Simulation summary

1. Sc6InAl5 (Immm): r2SCAN meta-GGA bulk modulus 80 GPa